First-principles data

* Lu2ZnSi2 (space group Immm): r²SCAN unit cell volume 187.6 Å³, number of atoms in the cell 10
* PtSnSi (space group F-43m, #216): r²SCAN unit cell volume (12 atoms) 234.2 Å³
* BaCaSn2O6 (space group Imm2): GGA-PBEsol unit cell volume 268.6 Å³, number of formula units Z 2
* GdBrCl (space group P3m1, #156): r²SCAN+rVV10 unit-cell volume (6 atoms) 167.0 Å³